First-principles data

trigonal KCuMnCl6 [#149] / MACE-MPA-0 (machine-learned potential) / cell volume (Z = 1) 246.1 Å³
tetragonal Cd4MnTe5 [#82] / r2SCAN+rVV10 / unit-cell volume 677.2 Å³ / number of atoms in the cell 20
hexagonal Ta3S4 [#176] / vdW-DF3-opt2 / unit cell volume 264.9 Å³ / number of formula units Z 2
orthorhombic Ge2H6O2S [#63] / r2SCAN+D3(BJ) (remark: doubtful: two programs disagree under rVV10) / unit cell volume 611.7 Å³ / number of atoms in the cell 44
rhombohedral ordered In0.8Ga0.2As [#160] / PET-MAD-S 1.6 (machine-learned potential) / unit cell volume (hexagonal axes, 30 atoms) 819.8 Å³
cubic BaCaZrHfO6 [#216] / DFT-PBEsol / conventional cell volume 561.4 Å³ / number of formula units Z 4
C10H8Cl4N2Re [Pc] / r2SCAN+rVV10 / cell volume V (Z = 2) 638.0 Å³
BaSrTiSnO6 [I-4] / DFT-PBE / cell volume V 269.4 Å³ / number of atoms in the cell 20 / volume per atom 13.47 Å³
tetragonal SrHg2Si2 [#139] / OFR2 / unit cell volume 229.5 Å³ / number of formula units Z 2
cubic Pd2InSn [#225] / DFT-r2SCAN / conventional cell volume (16 atoms) 285.9 Å³
LiBiV4O12 [P-1] / CHGNet 0.3.0+D3(BJ) (machine-learned potential) / volume of the unit cell (Z = 1) 213.5 Å³
hexagonal AlB3N3P [#187] / rev-vdW-DF2 / conventional cell volume (8 atoms) 111.1 Å³ / volume per atom 13.89 Å³
cubic iron germanide / DFT-HSE06 / volume of the unit cell (8 atoms) 111.7 Å³ / volume per atom 13.96 Å³
monoclinic HfSn3S7Se [#6] / SevenNet-0+D3(BJ) (machine-learned potential) / conventional cell volume (12 atoms) 267.4 Å³ / volume per atom 22.29 Å³
PI3 [R-3] / PBE+D3(BJ) / volume of the unit cell (hexagonal axes, Z = 6) 853.3 Å³ / volume per atom 35.56 Å³
rhombohedral Ga2Al2BSb5 [#160] / DFT-PBEsol / unit-cell volume (hexagonal axes, 30 atoms) 799.2 Å³